Simulation summary

NbGa₂Al [I-4m2]; r2SCAN; plasma frequency: 1.99 eV; vF,rms: 4.40 ×10⁵ m/s; resistivity–mean free path product (ρλ): 65.5 ×10⁻¹⁶ Ω m²; ħω_p,min: 1.80 eV; maximum Drude plasma frequency: 2.08 eV; ρλ along the most favorable axis: 65.2 ×10⁻¹⁶ Ω m²
Np₂Pt₂In [P4/mbm]; r2SCAN; magnitude of ms(Np) with SOC: 3.34 Bohr magnetons
Cd₂HgZn₂S₅ [R3m]; Stillinger-Weber (force field); shear modulus (VRH average): 34.74 GPa; Young's modulus (Voigt–Reuss–Hill average): 90.76 GPa; stiffness matrix element C11: 131.5 GPa; stiffness matrix element C12: 53.67 GPa; stiffness matrix element C13: 50.26 GPa; stiffness matrix element C33: 131.0 GPa
MgNb₂O₄ [Pbcm]; r2SCAN + spin-orbit coupling; intrinsic σ/τ at 900 K: 0.00092 ×10¹⁸ per Ω m s